Calculated properties

When MgSc2GeO6 (space group R3, No. 146) is calculated with GGA-PBEsol (remark: doubtful), the hole mass (harmonic mean over directions) is 2.359 m_e.
When PoTe3Se8 (space group C2, No. 5) is calculated with r²SCAN+D3(BJ), the hole mass (harmonic mean over directions) is 0.252 m_e, the highest zone-centre vibration of the computed cell is 206.8 cm⁻¹ and the energy of mixing from TeSe2 and PoSe2 in the C2 structure is 4.142 meV/atom.
When NaC2N2Br (space group C2/m, No. 12) is calculated with HSE (remark: doubtful), the hole mass (harmonic mean over directions) is 1.686 m_e.
We ran r²SCAN on AlGaSe5 (space group I-4, No. 82) (remark: doubtful) and found that its hole mass (harmonic mean over directions) is 0.721 m_e.
We ran r²SCAN on Na3Mn2BiO6 (space group C2, No. 5) (+2.25% biaxial strain in the (001) plane) (remark: doubtful) and found that its hole mass (harmonic mean over directions) is 1.971 m_e and its energy relative to the unstrained cell is 9.200 meV/atom.
We ran GGA-PBEsol on BeCd3S2Se2 (space group R3m, No. 160) and found that its hole mass (harmonic mean over directions) is 0.274 m_e.
We ran SOGGA11 on RbNa2Au3BiSb (space group R3m, No. 160) (remark: doubtful: the gap is so narrow that the bands may be inverted) and found that its hole mass (harmonic mean over directions) is 0.131 m_e.
We ran HSE on Na2PtC6N6 (space group P-31m, No. 162) (+1.5% biaxial strain in the (0001) plane, other dimensions held) (remark: doubtful) and found that its hole mass (harmonic mean over directions) is 3.926 m_e.
We ran r²SCAN on YS2 (space group P21/c) and found that its hole mass (harmonic mean over directions) is 0.355 m_e, its shear modulus (Hill average) is 47.56 GPa, its Young's modulus (Hill average) is 120.3 GPa, its Poisson's ratio (Hill average) is 0.265 and its longitudinal speed of sound in a polycrystal is 5.951 km/s.
When RbSeO2F (space group P21/m, No. 11) (+0.8% biaxial strain in the (001) plane) is calculated with r²SCAN, the hole mass (harmonic mean over directions) is 4.046 m_e, the energy relative to the unstrained cell is 0.148 meV/atom and the mean in-plane stress, positive in tension is 0.395 GPa.
We ran PBEsol+D3(BJ) on Li5NI2 (space group Immm, No. 71) (on the lattice of Li5NBr2) (remark: doubtful) and found that its hole mass (harmonic mean over directions) is 1.959 m_e.
We ran TPSS on Ga8P7Sb (space group I-42m, No. 121) (+1.6% biaxial strain in the (001) plane, other dimensions held) and found that its hole mass (harmonic mean over directions) is 0.181 m_e.
When Li4HF3 (space group Pm-3m, No. 221) (+1.5% uniaxial strain along [111]) is calculated with r²SCAN (remark: doubtful: the differences between the cells may be largely numerical noise or rounding), the hole mass (harmonic mean over directions) is 2.078 m_e.
We ran vdW-DF-C09 on SrPbSe2 (space group P4/mmm) and found that its hole mass (harmonic mean over directions) is 0.145 m_e.
When Ag2HgGeS2Se2 (space group Fmm2, No. 42) is calculated with mBJ (remark: doubtful), the hole mass (harmonic mean over directions) is 0.906 m_e.
When CaMoO4 (space group P4/nbm) is calculated with DFT-LDA (remark: doubtful), the hole mass (harmonic mean over directions) is 1.899 m_e.
We ran GGA-PBEsol on MgCd2HgS4 (space group I-42m) (+1.6% uniaxial strain along [100], other dimensions held) and found that its hole mass (harmonic mean over directions) is 0.368 m_e, its median energy of the optical transitions is 5.302 eV, its energy relative to the unstrained cell is 1.157 meV/atom and its uniaxial stress, positive in tension is 1.138 GPa.
When Mg2SnSiN4 (space group I-42m, No. 121) is calculated with EV93, the hole mass (harmonic mean over directions) is 1.455 m_e.
We ran DFT-LDA on Cs2Au2HfSe4 (space group C222, No. 21) and found that its hole mass (harmonic mean over directions) is 0.650 m_e.
When Ca3Sc2O6 (space group I4/mmm, No. 139) is calculated with DFT-LDA, the hole mass (harmonic mean over directions) is 1.157 m_e.
We ran r²SCAN on TiSi2C3 (space group I-4m2, No. 119) and found that its hole mass (harmonic mean over directions) is 0.699 m_e.
We ran r²SCAN on AgZn2AlS4 (space group I-42m) and found that its hole mass (harmonic mean over directions) is 0.708 m_e.
When HfAl2F8 (space group C2/m, No. 12) (-1% biaxial strain in the (010) plane) is calculated with GLLB-SC (remark: doubtful), the hole mass (harmonic mean over directions) is 3.553 m_e.
When Cu2Sb2SeSTe2 (space group P2/m, No. 10) is calculated with OFR2 (remark: doubtful), the hole mass (harmonic mean over directions) is 0.540 m_e.
We ran GGA-PBEsol on Cd2ZnSeTe2 (space group P3m1, No. 156) and found that its hole mass (harmonic mean over directions) is 0.145 m_e, its shear modulus (Hill average) is 16.90 GPa, its Young's modulus (Hill average) is 45.26 GPa, its elastic constant C11 is 73.23 GPa and its elastic constant C12 is 34.50 GPa.
When MgPb4S2Se3 (space group R3m) is calculated with MGGAC, the hole mass (harmonic mean over directions) is 0.939 m_e.
When C7H7NO3Te (space group P-1, No. 2) is calculated with N12 (remark: doubtful), the hole mass (harmonic mean over directions) is 1.905 m_e.
We ran GGA-PBEsol on Sr2Ca3Bi2O2 (space group P-4m2) and found that its hole mass (harmonic mean over directions) is 0.179 m_e, its shear modulus (Hill average) is 28.24 GPa, its Young's modulus (Hill average) is 71.35 GPa, its highest zone-centre vibration of the computed cell is 418.6 cm⁻¹, its energy of mixing from Sr5Bi2O2 and Ca5Bi2O2 in the P4/mmm structure is 10.40 meV/atom and its Poisson's ratio (Hill average) is 0.263.
We ran r²SCAN+SOC on Ca2SrCl6 (space group P-62m, No. 189) (remark: doubtful) and found that its hole mass (harmonic mean over directions) is 1.124 m_e.
When Sn6B3O9BrCl2 (space group R3, No. 146) is calculated with r²SCAN, the hole mass (harmonic mean over directions) is 1.025 m_e and the energy of mixing from Sn2BO3Br and Sn2BO3Cl in the P321 structure is 1.875 meV/atom.
When tetragonal CHN (at 4 GPa) is calculated with r²SCAN+D4 (remark: doubtful), the hole mass (harmonic mean over directions) is 1.901 m_e.
We ran DFT-LDA on a nanosheet of ScGeBiTe4 (+1.5% biaxial strain in its plane) and found that its hole mass (harmonic mean over directions) is 0.560 m_e.